According to PBE+D3(BJ), a free-standing 2D crystal of FeMnSeTe (Pmm2) (3 monolayers) has a cleavage energy of 0.64 J/m2. According to PBE+D3(BJ), a free-standing 2D crystal of 1T-titanium ditelluride (P-3m1) (2 monolayers) has a cleavage energy of 0.67 J/m2. At the LDA level, a sheet of BiSbTe3 (R3m) (1 layer) shows a cleavage energy of 0.32 J/m2. According to LDA, a sheet of BiTeI (P3m1) (3 layers) has a cleavage energy of 0.22 J/m2. According to PBE+D3(BJ), a free-standing 2D crystal of MoSSe (P-3m1) (4 monolayers) has a cleavage energy of 0.52 J/m2. According to PET-OMat-S+D3(BJ) (machine-learned potential), a sheet of PbCdTe2 (R3m) (2 layers) has a cleavage energy of 0.33 J/m2. According to LDA, a sheet of SnBiSbTe4 (R3m) (1 layer) has a cleavage energy of 0.38 J/m2. At the PBE+D3(BJ) level, a sheet of TaSn2S5Se (Cm) (1 layer) shows a cleavage energy of 0.34 J/m2. According to PBE+D3(BJ), a sheet of VSnS3Se (P21/m) (1 layer) has a cleavage energy of 0.41 J/m2. According to r2SCAN+D3(BJ), a sheet of Mo4SSe7 (Cm) (1 layer) has a cleavage energy of 0.43 J/m2. According to PBE+D3(BJ), a free-standing 2D crystal of ordered Hf0.75Zr0.25Se2 (C2/m) (1 monolayer) has a cleavage energy of 0.44 J/m2. According to optB88-vdW, a sheet of ZrPbPBr (Pmn21) (1 layer) has a cleavage energy of 0.39 J/m2. According to PBE+D3(BJ), a free-standing 2D crystal of CuSnO2 (P4mm) (4 monolayers) (remark: doubtful) has a cleavage energy of 0.50 J/m2. At the vdW-DF-cx level, a free-standing 2D crystal of Bi2MnTe4 (R-3m) (1 monolayer) shows a cleavage energy of 0.35 J/m2. According to PBE+D3(BJ), a free-standing 2D crystal of ordered Mg0.5Zn0.5Cl2 (C2/m) (2 monolayers) has a cleavage energy of 0.21 J/m2. At the rVV10 level, a free-standing 2D crystal of rucklidgeite (Bi2PbTe4) (R-3m) (2 monolayers) shows a cleavage energy of 0.44 J/m2. According to r2SCAN+D3(BJ), a free-standing 2D crystal of ordered SnS1.5Se0.5 (Cm) (2 monolayers) has a cleavage energy of 0.29 J/m2. According to optB88-vdW, a free-standing 2D crystal of IrAsI (P3m1) (1 monolayer) has a cleavage energy of 0.58 J/m2. According to SevenNet-l3i5+D3(BJ) (machine-learned potential), a sheet of In2NCl (Pmn21) (2 layers) has a cleavage energy of 0.40 J/m2. According to MACE-MPA-0+D3(BJ) (machine-learned potential), a sheet of WSSe (R3m) (4 layers) has a cleavage energy of 0.54 J/m2. According to PET-OMat-S+D3(BJ) (machine-learned potential), a free-standing 2D crystal of SnZrS4 (P2/m) (1 monolayer) has a cleavage energy of 0.36 J/m2. According to PBE+D3(BJ), a free-standing 2D crystal of VHfTe4 (P2/m) (2 monolayers) has a cleavage energy of 0.61 J/m2. At the LDA level, a free-standing 2D crystal of MoSTe (P6_3mc) (1 monolayer) shows a cleavage energy of 0.41 J/m2. At the PBE+D3(BJ) level, a sheet of InSb3Se3Te3 (Cm) (2 layers) shows a cleavage energy of 0.45 J/m2. At the PBE+D3(BJ) level, a sheet of Hf3S3Te2Se (P31m) (1 layer) shows a cleavage energy of 0.41 J/m2. According to PET-OMat-S+D3(BJ) (machine-learned potential), a free-standing 2D crystal of MoSeTe (P3m1) (4 monolayers) has a cleavage energy of 0.63 J/m2. At the PBE+D3(BJ) level, a sheet of ZrSSe (R3m) (2 layers) shows a cleavage energy of 0.44 J/m2. At the PBE+D3(BJ) level, a free-standing 2D crystal of Sn5MgO6 (Cm) (1 monolayer) shows a cleavage energy of 0.50 J/m2. At the r2SCAN+rVV10 level, a sheet of 6R-PbI2 (R-3m) (3 layers) shows a cleavage energy of 0.18 J/m2. At the PET-MAD-S 1.6+D3(BJ) (machine-learned potential) level, a free-standing 2D crystal of SnGeSSe3 (Pm) (2 monolayers) shows a cleavage energy of 0.35 J/m2. At the r2SCAN+D3(BJ) level, a free-standing 2D crystal of ordered W0.5Mo0.5Se2 (Pmmn) (1 monolayer) shows a cleavage energy of 0.45 J/m2. According to LDA, a free-standing 2D crystal of α-stannous oxide (1 monolayer) has a cleavage energy of 0.61 J/m2.